Simulation summary

[r2SCAN+U] BaCu(CO3)F2 (space group P63/m): other spins edge below the valence band top = 0.27 eV, other spins edge above the conduction band bottom = 3.45 eV
[r2SCAN+rVV10] Cu1 Pu1 Se3 Tl1 (space group Cmcm): other spins edge below the valence band top = 0.10 eV, other spins edge above the conduction band bottom = 1.39 eV
[r2SCAN+U] K2Ni(SO4)2·6H2O (space group P21/c): other spins edge below the valence band top = 0.28 eV, other spins edge above the conduction band bottom = 0.59 eV
[r2SCAN+U] Na2LiTiF6 (space group P21/c): other spins edge below the valence band top = 4.58 eV, other spins edge above the conduction band bottom = 0.65 eV
[r2SCAN+U] Ca4 Co1 O14 Si4 Zn1 (space group P-4): other spins edge below the valence band top = 0.82 eV, other spins edge above the conduction band bottom = 0.05 eV
[r2SCAN+U+rVV10] Br8 Ge2 Mn1 Tl1 (space group P-1): other spins edge below the valence band top = 0.11 eV, other spins edge above the conduction band bottom = 2.32 eV
[r2SCAN+rVV10] Br2 Eu2 Se1 (space group P-3m1): other spins edge below the valence band top = 3.03 eV, other spins edge above the conduction band bottom = 0.50 eV
[r2SCAN+U] Cl6 Pb1 Tl1 U1 (space group P-31c): other spins edge below the valence band top = 2.33 eV, other spins edge above the conduction band bottom = 0.04 eV
[r2SCAN+U] Ba1 Fe4 In1 O7 (space group P21): other spins edge below the valence band top = 0.02 eV, other spins edge above the conduction band bottom = 0.16 eV
[r2SCAN+U+rVV10] FeSnF6·6H2O (space group R-3): other spins edge below the valence band top = 1.65 eV, other spins edge above the conduction band bottom = 0.04 eV
[r2SCAN] Ba1 Gd1 N7 Si4 (space group P63mc): other spins edge below the valence band top = 0.08 eV, other spins edge above the conduction band bottom = 0.05 eV
[r2SCAN+U] Ba3 Mn1 O8 Ti2 (space group P-3m1): other spins edge below the valence band top = 1.32 eV, other spins edge above the conduction band bottom = 0.09 eV
[r2SCAN+U] AlTi2O5 (space group Cmcm): other spins edge below the valence band top = 3.49 eV, other spins edge above the conduction band bottom = 0.34 eV
[r2SCAN+U] CsCoPuCl6 (space group C2): other spins edge below the valence band top = 1.44 eV, other spins edge above the conduction band bottom = 1.69 eV
[r2SCAN+U] Co2Fe3V(PO4)6 (space group P1): other spins edge below the valence band top = 0.18 eV, other spins edge above the conduction band bottom = 0.00 eV
[r2SCAN] Ag1 Ba1 Ce2 S5 (space group I4/mcm): other spins edge below the valence band top = 0.18 eV, other spins edge above the conduction band bottom = 0.63 eV
[r2SCAN+U] Cs2NaCoF6 (space group C2/m): other spins edge below the valence band top = 0.03 eV, other spins edge above the conduction band bottom = 4.69 eV
[r2SCAN] GdLu7O12 (space group I212121): other spins edge below the valence band top = 0.06 eV, other spins edge above the conduction band bottom = 0.03 eV
[r2SCAN+rVV10] NH4Gd(C2O4)2·H2O (space group P2/c): other spins edge below the valence band top = 0.02 eV, other spins edge above the conduction band bottom = 0.02 eV
[r2SCAN+U] Cl6 Na3 Ti1 (space group P21/c): other spins edge below the valence band top = 1.73 eV, other spins edge above the conduction band bottom = 0.66 eV
[r2SCAN+U] Br6 Ge1 K1 Np1 (space group P-31c): other spins edge below the valence band top = 0.78 eV, other spins edge above the conduction band bottom = 0.56 eV
[r2SCAN+rVV10] C20H22Cl2CuN2O2 (space group P-1): other spins edge below the valence band top = 0.08 eV, other spins edge above the conduction band bottom = 0.55 eV
[r2SCAN+U+rVV10] PbSnVCl6 (space group P-31c): other spins edge below the valence band top = 0.95 eV, other spins edge above the conduction band bottom = 0.05 eV
[r2SCAN+rVV10] C10H18Cu2N4O10 (space group P-1): other spins edge below the valence band top = 0.45 eV, other spins edge above the conduction band bottom = 0.80 eV